Simulation summary

[r2SCAN] monoclinic Sc₂Ta₄In₃C₃ (space group C2/c): unit cell volume = 781.0 Å³, number of formula units Z = 4
[r2SCAN+rVV10] triclinic Te₂S₃Cl (space group P1̄): unit cell volume (Z = 2) = 326.2 Å³, volume per atom = 27.18 Å³
[rev-vdW-DF2] SnGeSe2 (space group Pmc21): unit cell volume = 202.5 Å³, number of atoms in the cell = 8
[r2SCAN] MgBeZn4S6 (space group Cm): unit cell volume (Z = 2) = 458.4 Å³
[SevenNet-l3i5 (machine-learned potential)] monoclinic Ag₄SnSiS₂Te₄ (space group Cm) (remark: doubtful: it relaxed to a cell whose proportions differ from the given one's by over 8%): unit cell volume = 694.0 Å³, number of formula units Z = 2
[PET-OMat-S (machine-learned potential)] spinel manganese dioxide: unit cell volume = 555.7 Å³, number of formula units Z = 16
[r2SCAN+U+rVV10] monoclinic TiSbCO₅ (space group C2/m): unit cell volume = 448.0 Å³, number of formula units Z = 4
[r2SCAN] rhombohedral Cs₆PoO₆ (space group R3̄): unit cell volume (hexagonal axes, Z = 3) = 968.4 Å³
[r2SCAN] tetragonal Ga₄As₃Sb (space group P4̄m2): unit cell volume = 193.6 Å³, number of atoms in the cell = 8
[HSE06] orthorhombic TiFeH (space group Pmma) (remark: doubtful: the cells may be in different spin or electronic states, so their differences needn't come from the stated change): unit cell volume = 55.00 Å³, number of atoms in the cell = 6, volume per atom = 9.166 Å³
[HSE06] trigonal MgH₂CdO₂Cl₂ (space group P3m1): unit cell volume (8 atoms) = 115.1 Å³
[HISS] tetragonal MnZn₃Te₄ (space group P4̄2m): unit cell volume = 236.2 Å³, number of atoms in the cell = 8